Calculated properties

VASP (PBEsol with hybrid band edges) gives GaAs–AlAs mixed crystal with 30% AlAs and Mg impurities at a density of 10^18 cm⁻³ (growth conditions: 800 °C, anion share 0.05) a log10 p (cm^-3) of 17.88, a base-10 logarithm of the compensating charge per cubic centimeter of 16.35 and a supersaturation in energy terms of -0.0789 eV.
r2SCAN+rVV10 predicts that a neutral Cu interstitial (Cu_{i}) in 2H-tungsten diselenide (24-atom simulation cell, Se-rich chemical potentials) (remark: doubtful: it includes the strain energy of another functional's geometry) has an E_f of 2.2 eV.
r2SCAN+rVV10 predicts that Li2BaSnSe4 in I-42m, No. 121 has a magnetic moment of 0.0 Bohr magnetons per atom.
r²SCAN gives La2Pt2Sb in Immm a mass density of 10.66 g/cm³, an energy relative to competing phases of 84 meV per atom, an E_coh per atom of 5.58 eV atom⁻¹ and a N(EF) of 0.76 per eV per atom.
GGA-PBE gives SnS in P4/nmm a magnetic moment of 0.0 Bohr magnetons per atom.
DFT-LDA gives rock-salt potassium chloride in Fm-3m, No. 225 (external pressure of 8 GPa) an elastic constant C44 of 1.24 GPa and a Poisson's ratio νH in the Hill approximation of 0.386. Experimentally, KCl (Fm-3m) at ambient pressure has a C44 of 6.28 GPa (single crystal). Experimentally, KCl (rock salt, Fm-3m) at ambient pressure has a Poisson's ratio of 0.273 (single crystal, 298 K, Hill average of single-crystal elastic constants, ultrasonic pulse).
r²SCAN predicts that YRh3Tl2 in C2/m, No. 12 has a ΔHf of -0.4 eV atom⁻¹.
r²SCAN predicts that CrCuB in Cmcm, No. 63 has a ΔHf of -0.1 eV atom⁻¹.
r2SCAN+U predicts that K3Co4O8 in P-4, No. 81 has a cell volume per atom of 16 Å³ per atom.
r²SCAN gives Sc2Pt3Zn in Cmmm a mass density of 12.59 g/cm³, an energy relative to competing phases of 63 meV per atom, an E_coh per atom of 5.50 eV atom⁻¹ and a N(EF) of 0.39 per eV per atom.
r²SCAN predicts that ordered ScGa0.5Al0.5 in Fm-3m, No. 225 has a cell volume per atom of 19 Å³ per atom.
GGA-PBE predicts that NaLaB8 in Cmmm, No. 65 has a theoretical energy band gap of 0.0 eV.
HSE06+D3 gives CuHgSeI in Pna21, No. 33 a ΔHf of -0.3 eV atom⁻¹.
GGA-PBEsol gives WNbC2 in Imm2 a ρ(300 K) of 27 uOhm cm.
r²SCAN gives RbLiSi2O5 in P21, No. 4 a theoretical energy band gap of 5.5 eV.
r2SCAN+rVV10 gives mitrofanovite Pt3Te4 a ΔHf of -0.4 eV atom⁻¹.